Calculated properties

Q: What does DFT (r2SCAN) give for MgTaZn2 (P4/mmm)?
A: The Vzz(Mg) is 0.53 ×10²¹ V/m², the quadrupole asymmetry parameter for magnesium is 0.00, the absolute value of eQV_zz/h at the magnesium nucleus is 2.57 MHz, the frequency of the uppermost Mg NQR line is 0.772 MHz, the Vzz(Ta) is 18.6 ×10²¹ V/m² and the quadrupole asymmetry parameter for tantalum is 0.00.

Q: What does DFT (r2SCAN) give for Er3CuGeS7 (P63, no. 173)?
A: The Vzz(Cu) is 9.60 ×10²¹ V/m², the quadrupole asymmetry parameter for copper is 0.00, the absolute value of eQV_zz/h at the copper nucleus is 51.1 MHz, the frequency of the uppermost Cu NQR line is 25.5 MHz, the Vzz(Ge) is -1.52 ×10²¹ V/m² and the quadrupole asymmetry parameter for germanium is 0.00.

Task: estimate the DFT (r2SCAN) result for Ti2MoFe5B2 (P4/mbm, no. 127).
Answer: Vzz(Ti) 0.82 ×10²¹ V/m², quadrupole asymmetry parameter for titanium 0.79, absolute value of eQV_zz/h at the titanium nucleus 4.92 MHz, frequency of the uppermost Ti NQR line 0.985 MHz, Vzz(Mo) -3.23 ×10²¹ V/m² and quadrupole asymmetry parameter for molybdenum 0.00

Q: What does r2SCAN+U give for AgCoF4 (Cmmm, no. 65)?
A: The Vzz(Ag) is 5.18 ×10²¹ V/m², the quadrupole asymmetry parameter for silver is 0.03, the Vzz(Co) is 11.9 ×10²¹ V/m², the quadrupole asymmetry parameter for cobalt is 0.09, the absolute value of eQV_zz/h at the cobalt nucleus is 121 MHz and the frequency of the uppermost Co NQR line is 25.8 MHz.